Calculated properties

Compound  Symmetry  Method  Result
LuAgSe2  I41md  HSE06  theoretical minimum direct band gap 2.74 eV
SrNiCo2O6  C2/m  r²SCAN+U  mean atomic volume 11.8 Å3/atom